Computed values

| Formula | Space group | Theory | Unit cell volume [Å³] | Number of formula units Z |
|---|---|---|---|---|
| Cs2HgTe | Fm-3m | r²SCAN+rVV10 | 694.2 | 4 |